GGA-PBEsol run on chalcopyrite CdGeP2 [I-42d], +1.6% biaxial strain in the (110) plane finished: median energy of the optical transitions = 3.367 eV, energy relative to the unstrained cell = 4.844 meV/atom, mean in-plane stress, positive in tension = 2.232 GPa
r²SCAN+D3(BJ) run on ZrS₂ [P6̄m2] finished: median energy of the optical transitions = 4.915 eV
mBJ run on MgCd₃Se₂Te₂ [Cmm2] finished: median energy of the optical transitions = 5.570 eV
GGA-PBEsol run on Mg2InSbO6 [R3], +2% uniaxial strain along [0001], other dimensions held finished: median energy of the optical transitions = 8.375 eV, energy relative to the unstrained cell = 3.147 meV/atom, uniaxial stress, positive in tension = 4.885 GPa
LAK run on Ga₃Al₂P₄Sb [R3m], biaxially strained by -2.25% in the (112̄0) plane finished: median energy of the optical transitions = 5.000 eV, energy relative to the unstrained cell = 12.66 meV/atom, mean in-plane stress, positive in tension = -4.180 GPa
HSE06+BSE run on SnGeO₂ [Pc], biaxially strained by +1% in the (010) plane finished: median energy of the optical transitions = 4.266 eV
r²SCANh run on CdHfF6 [Fm-3m] finished: median energy of the optical transitions = 14.45 eV
TASK run on PbZrO₃ [R3c] finished: median energy of the optical transitions = 8.035 eV
HSE06+BSE run on CdGeZn₂O₄ [P2/m], lattice fixed to that of CdSnZn₂O₄ finished: median energy of the optical transitions = 5.158 eV
HSE run on Al4As3Sb [I-42m] finished: median energy of the optical transitions = 5.022 eV, energy relative to the P-4m2 order = -1.389 meV/atom
GGA-PBEsol run on Y2TaNbO8 [P2/c], 2 + 2 superlattice finished: median energy of the optical transitions = 8.161 eV
r²SCAN run on InAl4As4Sb [I-4m2], at 8 GPa finished: median energy of the optical transitions = 4.782 eV